Ti2SiMoC4 in P3m1; r2SCAN; unit-cell volume: 98.42 Å³; number of atoms in the cell: 8
In2ZrBr6 (indium zirconium bromide) in Fm-3m; r2SCAN+rVV10; volume of the conventional unit cell (Z = 4): 1134 Å³
La-Ni-Ir compound LaNi2Ir3 in Cm; r2SCAN; volume of the conventional unit cell: 199.9 Å³; number of formula units Z: 2; volume per atom: 16.66 Å³
Mo7CrN8 (molybdenum chromium nitride) in P3m1; SevenNet-l3i5 (machine-learned potential); unit cell volume (Z = 1): 160.5 Å³
Co-Pt-Ni compound Co3Pt2Ni2 in I4/mmm; r2SCAN; volume of the unit cell: 170.9 Å³; number of atoms in the cell: 14
NiGe (nickel monogermanide) in Pmmn; PET-MAD-S 1.6 (machine-learned potential); unit cell volume: 52.05 Å³; number of atoms in the cell: 4
LiFeP2O7 in P21; r2SCAN+U; conventional cell volume: 258.3 Å³; number of atoms in the cell: 22; volume per atom: 11.74 Å³
Zr-Co-Al compound ZrCo5Al2 in R-3m; HISS (remark: doubtful: the run may have ended in a false, metastable or unconverged electronic or spin state); conventional cell volume (hexagonal axes, Z = 3): 344.3 Å³